Simulation summary

Within PET-OMat-S+D3(BJ) (machine-learned potential), β-Cu2BaS2 (+2% biaxial strain in the (001) plane) is found to have an E_strain of 5.873 meV per atom and an avg. in-plane stress (+ = tension) of 2.124 GPa. Within DFT (r2SCAN), Ti2LaKO6 in P4/mmm (remark: doubtful) is found to have a conduction-band effective mass of 0.66 mₑ.